Calculated properties

We ran PBEsol on Ni2CoIn2 (P3m1) and found that its ρ is 8.793 g/cm³, its nearest-neighbor distance averaged over all atoms is 2.457 angstrom, its cell parameter a is 4.213 angstrom, its c-axis length is 4.986 angstrom and its mean distance between the cobalt site and the 11 closest atoms is 2.691 angstrom.

We ran r2SCAN+rVV10 on Pb2ZrO5 (P2_1/c) and found that its ρ is 8.59 g/cm³, its energy relative to competing phases is 35 meV atom⁻¹ and its atomisation energy per atom is 5.41 eV/atom.

When Sn2SbAs5 (Fmm2) is calculated with r²SCAN, the ρ is 6.262 g/cm³, the nearest-neighbor distance averaged over all atoms is 2.634 angstrom, the cell parameter a is 7.933 angstrom, the b-axis lattice constant is 11.24 angstrom, the c-axis length is 8.729 angstrom and the average bond length from Sb to its 6 closest atoms is 2.940 angstrom.

We ran r2SCAN+rVV10 on Eu(SH)Br (P6_3mc) and found that its ρ is 4.26 g/cm³, its energy relative to competing phases is 76 meV atom⁻¹ and its atomisation energy per atom is 3.82 eV/atom.